First-principles data

compound; symmetry; method; result
Li₂SrGeS₄; I-42m; r2SCAN; "second-order elastic constant C11 88.0 GPa; second-order elastic constant C12 28.4 GPa; second-order elastic constant C13 30.6 GPa; second-order elastic constant C33 56.4 GPa; second-order elastic constant C44 27.1 GPa; second-order elastic constant C66 28.9 GPa"
CuIn₂Te₄; C2/m; r2SCAN+rVV10; second-order elastic constant C46 0.8 GPa
AlCrW₂O₈; P2/c; r2SCAN+U; "second-order elastic constant C44 126 GPa; second-order elastic constant C55 127 GPa; second-order elastic constant C66 101 GPa; second-order elastic constant C15 9.9 GPa; second-order elastic constant C25 -23.3 GPa; second-order elastic constant C35 -23.0 GPa"
WPdPt; Imm2; r2SCAN; "second-order elastic constant C44 182 GPa; second-order elastic constant C55 84.2 GPa; second-order elastic constant C66 166 GPa"